1. 2H-MoS2 in P63/mmc, Cl on S's site next to O on S's site: hybrid DFT (HSE06) Eb for (Cl_S-O_S)^1+ formed from Cl_S^1+ + O_S^0 (positive = bound) 0.09 eV, Eb for (Cl_S-O_S)^0 formed from Cl_S^0 + O_S^0 (positive = bound) 0.17 eV
2. A-type lanthanum oxide, hydrogen-nitrogen pair (H_i–N_O): hybrid DFT (HSE06) Eb for EF at midgap (positive = bound) 1.48 eV, Eb for EF at the CBM (positive = bound) -0.05 eV, Eb for neutral defects (positive = bound) 4.13 eV
3. HfO2 (hafnium oxide) in Pca21, strontium-strontium pair (SrHf–SrHf): DFT (r2SCAN) (remark: the host may rearrange around Sr_Hf–Sr_Hf(+2); the host may rearrange around Sr_Hf(+1)) Eb for (Sr_Hf-Sr_Hf)^2+ formed from Sr_Hf^1+ + Sr_Hf^1+ (positive = bound) 0.13 eV
4. wurtzite GaN in P63mc, B on Ga's site next to Li on Ga's site: DFT (r2SCAN) (remark: the host may rearrange around B_Ga–Li_Ga(+1)) Eb for (B_Ga-Li_Ga)^1+ formed from B_Ga^0 + Li_Ga^1+ (positive = bound) 0.35 eV
5. monoclinic zirconia in P21/c, fluorine-carbon pair (F_i–C_O): DFT (r2SCAN) (remark: C_O–F_i(0) can rearrange into a lower defect; the host may rearrange around C_O–F_i(0); C_O–F_i can rearrange into a lower defect; F_i can rearrange into a lower defect) Eb for (C_O-F_i)^0 formed from C_O^1+ + F_i^1- (positive = bound) 1.81 eV
6. zinc-blende indium phosphide, vacancy-tin pair (VP–SnIn): DFT (r2SCAN) Eb for (Sn_In-V_P)^2+ formed from Sn_In^1+ + V_P^1+ (positive = bound) 0.16 eV, Eb for (Sn_In-V_P)^0 formed from Sn_In^1+ + V_P^1- (positive = bound) 0.71 eV
7. diamond cubic silicon in Fd-3m, sodium-boron pair (Na_i–B_Si): DFT (r2SCAN) Eb for (B_Si-Na_i)^0 formed from B_Si^1- + Na_i^1+ (positive = bound) 0.27 eV
8. HfZrO4 (HZO) in Pc, silicon-silicon pair (SiHf–SiHf), atomically ordered alloy: hybrid DFT (HSE06) Eb for (Si_Hf-Si_Hf)^1+ formed from Si_Hf^0 + Si_Hf^1+ (positive = bound) 1.04 eV, Eb for (Si_Hf-Si_Hf)^0 formed from Si_Hf^0 + Si_Hf^0 (positive = bound) 0.84 eV
9. 4H-silicon carbide, hydrogen-chlorine pair (H_i–Cl_C): DFT (r2SCAN) Eb for (Cl_C-H_i)^2+ formed from Cl_C^3+ + H_i^1- (positive = bound) 2.37 eV, Eb for (Cl_C-H_i)^1+ formed from Cl_C^2+ + H_i^1- (positive = bound) 1.91 eV, Eb for (Cl_C-H_i)^0 formed from Cl_C^1+ + H_i^1- (positive = bound) 1.53 eV, Eb for (Cl_C-H_i)^1- formed from Cl_C^0 + H_i^1- (positive = bound) 1.04 eV
10. β-gallium oxide in C2/m, lithium-beryllium pair (Li_i–Be_Ga): DFT (r2SCAN) Eb for (Be_Ga-Li_i)^1+ formed from Be_Ga^0 + Li_i^1+ (positive = bound) 0.46 eV, Eb for (Be_Ga-Li_i)^0 formed from Be_Ga^1- + Li_i^1+ (positive = bound) 1.10 eV
11. B4 zinc oxide, lithium-nitrogen pair (Li_i–N_O): PBE0 (remark: N_O–Li_i(+4) may not be converged; the host may rearrange around N_O(+3)) Eb for (N_O-Li_i)^4+ formed from N_O^3+ + Li_i^1+ (positive = bound) -1.14 eV
12. Si2N2O (disilicon dinitride oxide) in Cmc21, phosphorus-boron pair (PSi–BSi): PBE0 (remark: some electrons of B_Si–P_Si(-4) may be the host's own; B_Si–P_Si(-4) may not be converged; the host may rearrange around B_Si–P_Si(-4); some electrons of P_Si(-3) may be the host's own) Eb for (B_Si-P_Si)^4- formed from B_Si^1- + P_Si^3- (positive = bound) -1.16 eV
13. zinc-blende gallium phosphide, zinc-cadmium pair (ZnGa–CdGa): DFT (r2SCAN) Eb for (Cd_Ga-Zn_Ga)^2- formed from Cd_Ga^1- + Zn_Ga^1- (positive = bound) -0.35 eV
14. zinc-blende SiGe in F-43m, B on Ge's site next to Sn on Ge's site, an ordered alloy: DFT (r2SCAN) (remark: B_Ge–Sn_Ge(-1) can rearrange into a lower defect; Sn_Ge(0) can rearrange into a lower defect) Eb for (B_Ge-Sn_Ge)^1- formed from B_Ge^1- + Sn_Ge^0 (positive = bound) 0.06 eV
15. c-indium oxide, nitrogen-germanium pair (NO–GeIn): hybrid DFT (HSE06) (remark: the host may rearrange around Ge_In–N_O(+5); Ge_In–N_O(+5) may not be converged) Eb for (Ge_In-N_O)^5+ formed from Ge_In^1+ + N_O^4+ (positive = bound) -0.92 eV
16. BN (boron nitride) in F-43m, sulfur-carbon pair (SN–CN): hybrid DFT (HSE06) Eb for EF at the VBM (positive = bound) 0.18 eV, Eb for EF at midgap (positive = bound) 0.92 eV, Eb for EF at the CBM (positive = bound) 0.92 eV, Eb for neutral defects (positive = bound) 5.71 eV
17. cubic Y2O3 in Ia-3, Si on Y's site next to a vacancy of O: PBE0 Eb for (Si_Y-V_O)^3+ formed from Si_Y^1+ + V_O^2+ (positive = bound) 0.83 eV, Eb for (Si_Y-V_O)^2+ formed from Si_Y^1+ + V_O^1+ (positive = bound) 0.51 eV, Eb for (Si_Y-V_O)^1+ formed from Si_Y^1+ + V_O^0 (positive = bound) 0.70 eV, Eb for (Si_Y-V_O)^1- formed from Si_Y^1- + V_O^0 (positive = bound) 0.93 eV
18. beta-silicon nitride in P63/m, silicon-germanium pair (SiN–GeSi): DFT (r2SCAN) (remark: Ge_Si–Si_N can rearrange into a lower defect) Eb for (Ge_Si-Si_N)^2+ formed from Ge_Si^0 + Si_N^2+ (positive = bound) 2.02 eV, Eb for (Ge_Si-Si_N)^1- formed from Ge_Si^0 + Si_N^1- (positive = bound) 2.57 eV
19. 2H-aluminum nitride, vacancy-zinc pair (VAl–ZnAl): hybrid DFT (HSE06) (remark: Zn_Al–v_Al(-4) may not be converged; Zn_Al–v_Al can rearrange into a lower defect; v_Al can rearrange into a lower defect) Eb for (Zn_Al-V_Al)^4- formed from Zn_Al^1- + V_Al^3- (positive = bound) -1.45 eV
20. α-quartz SiO2 in P3221, C on O's site next to P on Si's site: PBE0 Eb for (C_O-P_Si)^0 formed from C_O^1- + P_Si^1+ (positive = bound) 2.49 eV
21. rhombohedral lanthanum aluminate, vacancy-hafnium pair (VAl–HfAl): PBE0 (remark: the host may rearrange around Hf_Al–v_Al(+2); the host may rearrange around v_Al(+1); a level of Hf_Al–v_Al may be missing) Eb for (Hf_Al-V_Al)^2+ formed from Hf_Al^1+ + V_Al^1+ (positive = bound) -0.02 eV
22. alpha-quartz germanium dioxide in P3121, hydrogen-hafnium pair (H_i–Hf_Ge): hybrid DFT (HSE06) (remark: the host may rearrange around Hf_Ge–H_i(-1); the host may rearrange around H_i(-1)) Eb for (Hf_Ge-H_i)^1- formed from Hf_Ge^0 + H_i^1- (positive = bound) 0.60 eV
23. zinc-blende gallium arsenide, zinc-sulfur pair (ZnGa–SAs): DFT (r2SCAN) Eb for (S_As-Zn_Ga)^0 formed from S_As^1+ + Zn_Ga^1- (positive = bound) 0.55 eV
24. hafnon (hafnium silicate), vacancy-phosphorus pair (VHf–PSi): DFT (r2SCAN) (remark: P_Si–v_Hf can rearrange into a lower defect) Eb for (P_Si-V_Hf)^1- formed from P_Si^1+ + V_Hf^2- (positive = bound) 1.20 eV